DFT results

Cu2GaN2I in #119 by PBEsol → unit-cell volume (Z = 2) 161.0 Å³
NbPtSi in #62 by PBE → unit-cell volume 185.0 Å³, number of atoms in the cell 12
NaGaSeTe in P-6m2 by r²SCAN+D3(BJ) → unit-cell volume (Z = 2) 248.8 Å³
K2PdC2 in P-3m1 by r²SCAN → unit-cell volume 119.1 Å³, number of formula units Z 1, volume per atom 23.82 Å³